DFT results

Within r²SCAN, Tl2AsPF8 (space group C2) is found to have a static dielectric constant κ of 15.8. Within r2SCAN and PBEsol+U, PdCrSnO6 (space group P42nm) is found to have a static dielectric constant κ of 25.0.